First-principles data

K2OsCdH6 (P-3m1, trigonal) by r²SCAN -> K 3p PDOS per atom integrated over occupied states 6.0, centre of gravity of the occupied K 3p states with respect to the top of the valence band -13.82 eV, Os 5d PDOS per atom integrated over occupied states 7.5, centre of gravity of the occupied Os 5d states with respect to the top of the valence band -1.44 eV, Cd 4d PDOS per atom integrated over occupied states 10, centre of gravity of the occupied Cd 4d states with respect to the top of the valence band -8.23 eV
monoclinic HfMo2O8 (C2/c, monoclinic), F incorporated on the O sublattice, 8f site at (0.09, 0.11, 0.58) by HSE06 (remark: further charges may be stable) -> trap level Et − Ev (+1/0) 3.34 eV, trap depth Ec − Et (+1/0) 1.04 eV